Calculated properties

formula; space group; functional; formation energy from the elements [eV atom⁻¹]
rhombohedral Au4Sc2SnZn; R-3m; r2SCAN meta-GGA; -0.6
monoclinic CsF8P2Rb; C2; DFT-LDA; -2.7
tetragonal SiV2; I4/mmm; vdW-DF-C09; -0.5
K2Ag2SrCl6; C2/m; r²SCAN+rVV10; -1.8